First-principles data

CuMgSi (Imm2, no. 44); r2SCAN; resistivity times mean free path along worst axis: 18.2 ×10⁻¹⁶ Ω m²
CuNiTe₂ (P-4m2, no. 115); r²SCAN+rVV10; resistivity times mean free path along worst axis: 14.2 ×10⁻¹⁶ Ω m²
K2NiCrSe4 (Fddd); r²SCAN+rVV10; resistivity times mean free path along worst axis: 507 ×10⁻¹⁶ Ω m²; spin polarisation of current: 100 %
HfIr₅Ta₄ (P4/mmm, no. 123); r2SCAN; resistivity times mean free path along worst axis: 9.37 ×10⁻¹⁶ Ω m²
Sc2Ni6Ga (C2/m); r2SCAN; resistivity times mean free path along worst axis: 19.3 ×10⁻¹⁶ Ω m²
Sr2PtBiN (P4/mmm); r²SCAN+rVV10; resistivity times mean free path along worst axis: 187 ×10⁻¹⁶ Ω m²
Cu2Au (I4/mmm); r2SCAN; resistivity times mean free path along worst axis: 8.40 ×10⁻¹⁶ Ω m²
Sr3Mg3Ag8 (Immm); r2SCAN; resistivity times mean free path along worst axis: 21.4 ×10⁻¹⁶ Ω m²
As₂Co₂Rb (I4/mmm, no. 139); r2SCAN; resistivity times mean free path along worst axis: 139 ×10⁻¹⁶ Ω m²
Ba6Pd2Ga (Fmmm); r²SCAN+rVV10; resistivity times mean free path along worst axis: 53.9 ×10⁻¹⁶ Ω m²; spin polarisation of current: 0.0 %
ordered YAs₀.₈P₀.₂ (I4/m, no. 87); r2SCAN; resistivity times mean free path along worst axis: 103 ×10⁻¹⁶ Ω m²
MgMoSc₂ (Pmmm, no. 47); r2SCAN; resistivity times mean free path along worst axis: 14.0 ×10⁻¹⁶ Ω m²
Bi₅O₁₂Sb₂ (C2/m, no. 12); r2SCAN; resistivity times mean free path along worst axis: 241 ×10⁻¹⁶ Ω m²
Co₄CuLa (P-6m2, no. 187); r2SCAN; resistivity times mean free path along worst axis: 16.3 ×10⁻¹⁶ Ω m²; spin polarisation of current: 44 %
ordered Hf₀.₂₅Zr₀.₇₅Al₂ (R3m, no. 160); r2SCAN; resistivity times mean free path along worst axis: 66.7 ×10⁻¹⁶ Ω m²
Y2MgAg3 (P-3m1); r2SCAN; resistivity times mean free path along worst axis: 18.7 ×10⁻¹⁶ Ω m²
Ti3VMo4 (Immm); r2SCAN; resistivity times mean free path along worst axis: 7.56 ×10⁻¹⁶ Ω m²
Au₄Ga₄Sn₃ (Immm, no. 71); r2SCAN; resistivity times mean free path along worst axis: 15.9 ×10⁻¹⁶ Ω m²
CaCo2BP (I4mm); r2SCAN; resistivity times mean free path along worst axis: 20.1 ×10⁻¹⁶ Ω m²
CaGe₂Ni₄Yb (P-6m2, no. 187); r2SCAN; resistivity times mean free path along worst axis: 27.8 ×10⁻¹⁶ Ω m²
Ca₃Ga₈Pt₃ (Immm, no. 71); r2SCAN; resistivity times mean free path along worst axis: 27.8 ×10⁻¹⁶ Ω m²
PTe₅Y₆ (C2/m, no. 12); r²SCAN+rVV10; resistivity times mean free path along worst axis: 38.5 ×10⁻¹⁶ Ω m²
AgCu₃Se₃ (R-3, no. 148); r2SCAN; resistivity times mean free path along worst axis: 26.9 ×10⁻¹⁶ Ω m²
Zr4PtGa3 (Pmm2); r2SCAN; resistivity times mean free path along worst axis: 46.7 ×10⁻¹⁶ Ω m²
IrRuV₂ (Cmcm, no. 63); r2SCAN; resistivity times mean free path along worst axis: 24.5 ×10⁻¹⁶ Ω m²
Ga₂SnSrZn (Imm2, no. 44); r2SCAN; resistivity times mean free path along worst axis: 64.1 ×10⁻¹⁶ Ω m²
Cr₁₄MnV (Cmmm, no. 65); r2SCAN; resistivity times mean free path along worst axis: 47.4 ×10⁻¹⁶ Ω m²; spin polarisation of current: 10 %
Co₃GaMo₂ (P6₃/mmc, no. 194); r2SCAN; resistivity times mean free path along worst axis: 15.5 ×10⁻¹⁶ Ω m²; spin polarisation of current: -23 %
Hf3Rh4Cu (Pmmm); r2SCAN; resistivity times mean free path along worst axis: 26.9 ×10⁻¹⁶ Ω m²
Al₉Ca₂Pt₃ (Cmcm, no. 63); r2SCAN; resistivity times mean free path along worst axis: 73.5 ×10⁻¹⁶ Ω m²
Ga₂InZn₆ (P4/mmm, no. 123); r2SCAN; resistivity times mean free path along worst axis: 9.71 ×10⁻¹⁶ Ω m²
Hf₃Pt₃Zn₂ (P6₃/mcm, no. 193); r2SCAN; resistivity times mean free path along worst axis: 17.6 ×10⁻¹⁶ Ω m²